Computed values

DFT-PBEsol run on Cu2ZnGeS2Se2 (space group #42) finished: unit cell volume = 631.0 Å³, number of formula units Z = 4
DFT-r2SCAN run on K3CuO3 (space group #2) finished: unit cell volume = 237.6 Å³, number of formula units Z = 2, volume per atom = 16.97 Å³
DFT (LDA) run on GaBAsSb (space group R3m) finished: unit cell volume (hexagonal axes) = 232.1 Å³, number of formula units Z = 3, volume per atom = 19.34 Å³
DFT-r2SCAN run on Y3TaO7 (space group C2221) finished: unit cell volume = 585.2 Å³, number of formula units Z = 4, volume per atom = 13.30 Å³
PET-OMat-S (machine-learned potential) run on CeOTe (space group #156) finished: unit cell volume (9 atoms) = 228.6 Å³
r2SCAN+rVV10 run on C14H20CoCuN4O12 (space group #2) finished: unit cell volume = 462.3 Å³, number of atoms in the cell = 52
PET-OMAD-S (machine-learned potential) run on MgAl2TiN4 (space group P-6m2) finished: unit cell volume = 86.51 Å³, number of formula units Z = 1
DFT-r2SCAN run on GeTiO3 (space group Pm-3m) finished: unit cell volume = 57.40 Å³, number of atoms in the cell = 5
HSE12s run on Li2Cu (space group I4/mmm) finished: unit cell volume = 93.20 Å³, number of atoms in the cell = 6
DFT-r2SCAN run on Rb2MnO4 (space group #62) finished: unit cell volume = 513.5 Å³, number of formula units Z = 4
MACE-MPA-0 (machine-learned potential) run on Nb3VAu4Al4 (space group #12) finished: unit cell volume (Z = 2) = 394.9 Å³
DFT-PBEsol run on SbSe5 (space group #10) finished: unit cell volume = 143.2 Å³, number of formula units Z = 1, volume per atom = 23.86 Å³
r2SCANh run on cubic Laves phase LuAl2 finished: unit cell volume = 458.2 Å³, number of atoms in the cell = 24
DFT-PBEsol run on La6Co2Pd (space group #162) finished: unit cell volume = 271.8 Å³, number of atoms in the cell = 9
r2SCAN+D3(BJ) run on Ti2SiMoC4 (space group #12) finished: unit cell volume (16 atoms) = 154.2 Å³, volume per atom = 9.638 Å³
r2SCAN+rVV10 run on CsMgCl3 (space group P63/mmc) finished: unit cell volume = 274.0 Å³, number of formula units Z = 2, volume per atom = 27.40 Å³
PET-OMAD-S+D3(BJ) (machine-learned potential) run on InGa3Se4 (space group #156) finished: unit cell volume (8 atoms) = 192.2 Å³
DFT-HSE06 run on PbGeO3 (space group #221) finished: unit cell volume = 56.30 Å³, number of formula units Z = 1
r2SCAN+U run on V3MoO6 (space group Pna21) finished: unit cell volume (40 atoms) = 448.0 Å³, volume per atom = 11.20 Å³
DFT-r2SCAN run on NaNbO2 (space group #194) finished: unit cell volume (8 atoms) = 87.12 Å³
PET-MAD-S 1.6+D3(BJ) (machine-learned potential) run on C26H12S8 (space group #2) finished: unit cell volume = 1180 Å³, number of atoms in the cell = 92
DFT-r2SCAN run on MgZrN2 (space group #62) finished: unit cell volume = 212.4 Å³, number of formula units Z = 4
r2SCAN+U run on NaGaCr2O4 (space group R3m) finished: unit cell volume (hexagonal axes, 192 atoms) = 2141 Å³
DFT (LDA) run on wurtzite CdSe (space group P63mc) finished: unit cell volume (Z = 2) = 108.1 Å³
DFT-r2SCAN run on ScWMo4 (space group C2/m) finished: unit cell volume = 195.2 Å³, number of atoms in the cell = 12
r2SCAN+rVV10 run on AgCdInS3 (space group Cm) finished: unit cell volume = 294.5 Å³, number of atoms in the cell = 12
DFT-r2SCAN run on Tm2SiO5 (space group #14) finished: unit cell volume (32 atoms) = 385.9 Å³
WC run on rock-salt NaBr (space group #225) finished: unit cell volume = 210.5 Å³, number of atoms in the cell = 8
DFT-r2SCAN run on ScRh3Ga2 (space group #65) finished: unit cell volume = 172.6 Å³, number of formula units Z = 2, volume per atom = 14.38 Å³
DFT-PBEsol run on Ti3NbCN3 (space group #99) finished: unit cell volume = 78.18 Å³, number of atoms in the cell = 8
DFT-r2SCAN run on Ca5Bi6NiO12Cl6 (space group #6) finished: unit cell volume (Z = 1) = 561.6 Å³, volume per atom = 18.72 Å³
Stillinger-Weber (force field) run on Cd2ZnSeTe2 (space group #36) finished: unit cell volume (Z = 4) = 716.2 Å³, volume per atom = 29.84 Å³